Computed values

With r2SCAN, we obtain for FeWN2 (P63/mmc) a magnetic moment per formula unit of 4.0 μB.

Calculations on K3Mn2F7 (I4/mmm) with PBE+U yield a total spin moment of 0.00 μB/formula unit.

With r2SCAN, we obtain for CoNiSb2 (P-3m1) (remark: the magnetic order is undecided) a magnetic moment per formula unit of 0.00 μB.

With HSE06, we obtain for tetragonal Rb$_2$LaTi$_2$O$_6$F (No. 139) a net magnetic moment of 0.00 μB per formula unit.

With r2SCAN+rVV10, we obtain for tetragonal Hg$_7$Cd$_{24}$RuTe$_{32}$ (No. 111) a magnetic moment of 2.00 μB per formula unit.

With AM05, we obtain for LaRuCo2 (C2/m) (remark: another spin order may be lower) a net moment per formula unit of 2.52 μB.

Calculations on tetragonal Mg$_4$CuZn$_4$AlSi$_{10}$P$_{20}$ (No. 82) with r2SCAN yield a net magnetisation of 0.00 μB per formula unit.

With r2SCAN, we obtain for rhombohedral HgZnSeS (No. 160) a net magnetic moment per f.u. of 0.00 μ_B.